First-principles data

Calculations on Tl3Br2I [P-6m2] with PET-MAD-S 1.6 (machine-learned potential) yield a unit cell volume (Z = 1) of 235.5 Å³ and a volume per atom of 39.25 Å³.